{"compound": "Rh4SnSb3", "space_group": "Pm", "method": "r2SCAN", "volume-normalized absorption cross section of a small nanosphere in water (400–700 nm) [μm²/μm³]": 13, "volume-normalized absorption cross section of a small nanosphere in water (700–1350 nm) [μm²/μm³]": 3.8}